Computed values

Compound & Space group & Theory & Conventional cell volume [Å³] & Number of formula units Z \\
\hline
LaCdCr3O7 & Cmm2 & PBE+U & 681.6 & 4 \\